First-principles data

| Compound | Symmetry | Method | Yttrium electric field gradient (V_zz) [×10²¹ V/m²] | EFG asymmetry parameter η at the Y site |
|---|---|---|---|---|
| Ba4YNp3O12 | C2/m, no. 12 | r2SCAN+U | 6.48 | 0.05 |
| Y2Ta3Si4 | P2_1/c, no. 14 | r2SCAN meta-GGA | -3.23 | 0.91 |